rhombohedral Cu5Sb2Sn6 (R-3m, No. 166) / r2SCAN+rVV10 / unit cell volume (hexagonal axes, 39 atoms): 811.2 Å³
tetragonal AlNiY2 (P4/mmm, No. 123) / SevenNet-l3i5 (machine-learned potential) / cell volume: 85.93 Å³ / number of formula units Z: 1
tetragonal InLi2MnO4 (P4/mmm, No. 123) / r2SCAN meta-GGA / conventional cell volume (Z = 1): 76.16 Å³
orthorhombic Ag2HgS2Se2Sn (Fmm2, No. 42) / r2SCAN meta-GGA / volume of the conventional unit cell: 844.8 Å³ / number of atoms in the cell: 32
orthorhombic Mn2Si2Y (Fmmm, No. 69) / HSE06 hybrid DFT (remark: doubtful) / volume of the conventional unit cell (20 atoms): 357.7 Å³
TaNb3B4 (Cm) / r2SCAN meta-GGA / conventional cell volume (16 atoms): 181.9 Å³ / volume per atom: 11.37 Å³
monoclinic B2Ga2Nb3Ta (Cm, No. 8) / r2SCAN meta-GGA / unit cell volume: 241.3 Å³ / number of atoms in the cell: 16 / volume per atom: 15.08 Å³
orthorhombic C2Hf2NV (Imm2, No. 44) / HSE06 hybrid DFT / conventional cell volume: 133.0 Å³ / number of formula units Z: 2
tetragonal Fe2NiRh (P4/mmm, No. 123) / DFT (PBE) / cell volume V (8 atoms): 100.4 Å³
monoclinic S3ScTi (C2/m, No. 12) / r2SCAN meta-GGA / conventional cell volume (20 atoms): 391.2 Å³
NaCl-type potassium iodide / r2SCAN meta-GGA / volume of the unit cell: 357.1 Å³ / number of formula units Z: 4
tetragonal BiCdHSr (P4/nmm, No. 129) / r2SCAN meta-GGA / cell volume (Z = 2): 194.5 Å³ / volume per atom: 24.32 Å³
Sc5Nb2O12 (C2/m) / MACE-MPA-0 (machine-learned potential) / volume of the conventional unit cell (38 atoms): 455.2 Å³ / volume per atom: 11.98 Å³
tetragonal CaNa2Se4Si (I-42m, No. 121) / HSE06 hybrid DFT / unit-cell volume (Z = 2): 425.2 Å³
TaNbN2 (Imm2) / r2SCAN meta-GGA / volume of the unit cell (8 atoms): 86.70 Å³
trigonal BrLi4SbSr2Te2 (P3m1, No. 156) / r2SCAN+rVV10 / volume of the unit cell: 285.0 Å³ / number of formula units Z: 1
tetragonal diiron carbide (Fe2C) (I4/mcm, No. 140) / DFT (PBEsol) / unit cell volume: 100.7 Å³ / number of formula units Z: 4
V3C2 (Cmcm) / DFT (PBEsol) / unit-cell volume: 190.3 Å³ / number of atoms in the cell: 20
ZnGa2TiO6 (P21/c) / r2SCAN meta-GGA / cell volume V (Z = 4): 432.4 Å³
hexagonal C4Ge3Si (P-6m2, No. 187) / GFN1-xTB (tight binding) (remark: doubtful: it relaxed to a cell whose proportions differ from the given one's by over 8%) / cell volume (8 atoms): 147.5 Å³
aluminum (Al) / DFT (PBE) / cell volume: 65.75 Å³ / number of atoms in the cell: 4
Ta5NbC6 (C2/m) / DFT (PBEsol) / unit cell volume: 263.2 Å³ / number of atoms in the cell: 24 / volume per atom: 10.97 Å³
monoclinic Ag3AlMg (P2_1/c, No. 14) / r2SCAN meta-GGA / unit-cell volume (20 atoms): 340.8 Å³ / volume per atom: 17.04 Å³
orthorhombic Ag3Sn2Zn3 (Pmm2, No. 25) / PET-MAD-S 1.6 (machine-learned potential) (remark: doubtful: it relaxed to a cell whose proportions differ from the given one's by over 8%) / unit-cell volume (Z = 1): 147.4 Å³ / volume per atom: 18.42 Å³
monoclinic Mo3TaW (Cm, No. 8) / PET-OMAD-S (machine-learned potential) / cell volume V: 158.1 Å³ / number of formula units Z: 2
rock-salt HfN (Fm-3m) / PBE+rVV10L / unit-cell volume: 92.68 Å³ / number of formula units Z: 4
cubic AlCuHfPd (F-43m, No. 216) / r2SCAN meta-GGA / unit cell volume (16 atoms): 248.3 Å³
K2BiSbTe4 (R-3m) / r2SCAN+rVV10 / conventional cell volume (hexagonal axes): 857.0 Å³ / number of atoms in the cell: 24
α-tungsten hexachloride / r2SCAN+D3(BJ) / volume of the conventional unit cell (hexagonal axes): 531.6 Å³ / number of formula units Z: 3
Ge5Se3Te2 (R-3m) / MACE-MPA-0 (machine-learned potential) / unit-cell volume (hexagonal axes): 728.9 Å³ / number of atoms in the cell: 30
Cu2MgSiSe4 (Pmn21) / r2SCAN+rVV10 / volume of the unit cell (Z = 2): 347.0 Å³
rhombohedral Al4InP4Sb (R3m, No. 160) / DFT-LDA / unit cell volume (hexagonal axes, 30 atoms): 674.1 Å³